Computed values

Calculations on PmRhH6 (R-3m) with r2SCAN meta-GGA (remark: 4f levels left out) yield an energy above hull of 0.0 meV/atom and a density of 6.06 g/cm³. Calculations on C8H12Cd2O11 (P-1, triclinic) with r2SCAN+rVV10 yield an energy above hull of 87 meV/atom, a cohesive energy of 4.64 eV/atom and a density of 2.85 g/cm³. Calculations on Rb2PdI2Cl2 (Pmm2, orthorhombic) with r2SCAN+rVV10 yield an energy above hull of 53 meV/atom, a cohesive energy of 3.03 eV/atom, a density of 3.84 g/cm³ and a formation energy with spin-orbit coupling of -1.360 eV/atom. With r2SCAN meta-GGA, we obtain for NaTmGe2O6 (C2/c, monoclinic) (remark: 4f levels left out) an energy above hull of 4 meV/atom and a density of 5.43 g/cm³. Calculations on Ba2LuUO6 (Fm-3m, cubic) with r2SCAN+U yield an energy above hull of 16 meV/atom and a density of 7.98 g/cm³. Calculations on C6H4N2S4 (P21/c) with r2SCAN+rVV10 yield an energy above hull of 351 meV/atom, a cohesive energy of 4.64 eV/atom and a density of 1.80 g/cm³. Calculations on CsKHfS3 (C2/c, monoclinic) with r2SCAN+rVV10 yield an energy above hull of 21 meV/atom, a cohesive energy of 4.67 eV/atom, a density of 4.04 g/cm³ and a formation energy with spin-orbit coupling of -1.737 eV/atom. With r2SCAN+rVV10, we obtain for AgBSe2 (P-1, triclinic) an energy above hull of 144 meV/atom, a cohesive energy of 3.75 eV/atom and a density of 4.61 g/cm³. Calculations on C9H6O3W (P21/m, monoclinic) with r2SCAN+rVV10 yield an energy above hull of 350 meV/atom, a cohesive energy of 5.53 eV/atom, a density of 2.74 g/cm³ and a formation energy with spin-orbit coupling of -0.239 eV/atom. With r2SCAN+rVV10, we obtain for InSnS2 (P-1) an energy above hull of 122 meV/atom, a cohesive energy of 3.57 eV/atom, a density of 4.87 g/cm³ and a formation energy with spin-orbit coupling of -0.494 eV/atom. Calculations on Li3CeY2Se6 (C2/m) with r2SCAN meta-GGA yield an energy above hull of 2 meV/atom, a cohesive energy of 4.62 eV/atom and a density of 4.69 g/cm³. Calculations on PTeS3 (P21/c, monoclinic) with r2SCAN+rVV10 yield an energy above hull of 65 meV/atom, a cohesive energy of 3.14 eV/atom, a density of 3.19 g/cm³ and a formation energy with spin-orbit coupling of -0.089 eV/atom. With r2SCAN+rVV10, we obtain for Ba2ZnSbAs (P21/m, monoclinic) an energy above hull of 38 meV/atom, a cohesive energy of 3.48 eV/atom, a density of 5.16 g/cm³ and a formation energy with spin-orbit coupling of -1.087 eV/atom. Measurements on K2TiF6 (P-3m1) find a density of 3.012 g/cm³ (trigonal, 288 K). Calculations on K2TiF6 (P-3m1) with r2SCAN meta-GGA yield an energy above hull of 0.0 meV/atom, a cohesive energy of 4.83 eV/atom and a density of 3.08 g/cm³. With r2SCAN+rVV10, we obtain for BaSrMnTe3 (Pnma) an energy above hull of 23 meV/atom, a cohesive energy of 4.08 eV/atom, a density of 5.30 g/cm³ and a formation energy with spin-orbit coupling of -1.552 eV/atom. Calculations on SrB2S4 (P21/c, monoclinic) with r2SCAN meta-GGA yield an energy above hull of 0.0 meV/atom, a cohesive energy of 4.81 eV/atom and a density of 2.97 g/cm³. Measurements on Ag2GeS3 (orthorhombic, Cmc21) find a density of 4.82 g/cm³ (experimental). With r2SCAN meta-GGA, we obtain for Ag2GeS3 (P21/c, monoclinic) an energy above hull of 11 meV/atom, a cohesive energy of 3.37 eV/atom and a density of 4.78 g/cm³. With r2SCAN+U, we obtain for MgCoTeO6 (P-31c) an energy above hull of 46 meV/atom, a density of 5.37 g/cm³ and a formation energy with spin-orbit coupling of -1.535 eV/atom. With r2SCAN+rVV10, we obtain for LiAgH2F8 (P-1, triclinic) an energy above hull of 28 meV/atom, a cohesive energy of 2.89 eV/atom and a density of 3.40 g/cm³. With r2SCAN meta-GGA, we obtain for CsAsO3 (P21/c, monoclinic) an energy above hull of 0.0 meV/atom, a cohesive energy of 4.09 eV/atom and a density of 4.15 g/cm³. With r2SCAN+rVV10, we obtain for Rb2Pt3USe6 (Fmmm, orthorhombic) an energy above hull of 0.0 meV/atom, a cohesive energy of 4.53 eV/atom, a density of 7.47 g/cm³ and a formation energy with spin-orbit coupling of -0.991 eV/atom. Calculations on EuCN2 (Pnma, orthorhombic) with r2SCAN meta-GGA yield an energy above hull of 0.0 meV/atom, a cohesive energy of 5.78 eV/atom and a density of 4.96 g/cm³. With r2SCAN+rVV10, we obtain for SrSn2Te3 (P-3m1, trigonal) an energy above hull of 48 meV/atom, a cohesive energy of 3.55 eV/atom, a density of 5.79 g/cm³ and a formation energy with spin-orbit coupling of -0.807 eV/atom. With r2SCAN+rVV10, we obtain for PtB2S4O16 (P-1, triclinic) an energy above hull of 6 meV/atom, a cohesive energy of 4.80 eV/atom, a density of 3.53 g/cm³ and a formation energy with spin-orbit coupling of -1.464 eV/atom.